{"formula": "NiCo2GeSi2", "sg": "P4mm", "xc": "PBEsol+DMFT", "γel [mJ/(mol K²)]": 16.086}
{"formula": "TiCo₄Ir₃", "sg": "I4/mmm, #139", "case": "under 9 GPa", "xc": "PBEsol+DMFT", "γel [mJ/(mol K²)]": 131.28}
{"formula": "HfCo2Sn", "sg": "P42/mmc", "xc": "PBEsol+DMFT", "γel [mJ/(mol K²)]": 21.780}
{"formula": "NbAu₂Ag", "sg": "P4/mmm, #123", "xc": "PBEsol+DMFT", "γel [mJ/(mol K²)]": 6.684}
{"formula": "Ni₂SnAs (0 0 1)", "sg": "Pmmn, #59", "case": "13.0 Å thick film", "xc": "PBEsol+DMFT", "γel [mJ/(mol K²)]": 5.760}
{"formula": "TiGa₁₂", "sg": "Im3̄, #204", "xc": "PBEsol+DMFT", "γel [mJ/(mol K²)]": 16.90}
{"formula": "TaMoO4", "sg": "I41md", "xc": "PBEsol+DMFT", "γel [mJ/(mol K²)]": 6.384}
{"formula": "ZrTiCSe", "sg": "R3m, #160", "xc": "PBEsol+DMFT", "γel [mJ/(mol K²)]": 1.304}
{"formula": "Zr₅Ti₃Co₂Ag₆", "sg": "I4mm, #107", "case": "under 5 GPa", "xc": "PBEsol+DMFT", "γel [mJ/(mol K²)]": 54.38}
{"formula": "LaNi2GeN", "sg": "Cmcm", "case": "(100) surface, 5.5 Å film", "xc": "PBEsol+DMFT", "γel [mJ/(mol K²)]": 6.205}
{"formula": "BaCaMo₄O₈", "sg": "Amm2, #38", "case": "under uniaxial strain of +2.4% in the [001] direction", "xc": "PBEsol+DMFT", "γel [mJ/(mol K²)]": 14.60}
{"formula": "MoPdPt", "sg": "Cmmm, #65", "xc": "PBEsol+DMFT", "γel [mJ/(mol K²)]": 6.714}
{"formula": "TiRu2P2", "sg": "I4/mmm", "xc": "PBEsol+DMFT", "γel [mJ/(mol K²)]": 7.245}
{"formula": "TiMoC (112̄0)", "sg": "R3m, #160", "case": "9.1 Å thick film", "xc": "PBEsol+DMFT", "γel [mJ/(mol K²)]": 6.228}
{"formula": "HfPdZn₂", "sg": "P4/mmm, #123", "xc": "PBEsol+DMFT", "γel [mJ/(mol K²)]": 5.208}
{"formula": "RhAl₄Ge", "sg": "I4₁/amd, #141", "xc": "PBEsol+DMFT", "γel [mJ/(mol K²)]": 4.326}